Simulation summary

compound & space group & case & theory & remark & result \\
\hline
wurtzite AlN & P63mc & Ga on Al's site next to interstitial H & hybrid DFT (HSE06) & shallow levels aren't counted & maximum stable defect charge q 1 e; lowest charge at which the defect is stable -1 e \\
beta-gallia & - & S-on-O substitution adjacent to a Sn-on-Ga substitution & hybrid DFT (HSE06) & S_O–Sn_Ga(+5) may not be converged; shallow levels aren't counted & maximum stable defect charge q 5 e \\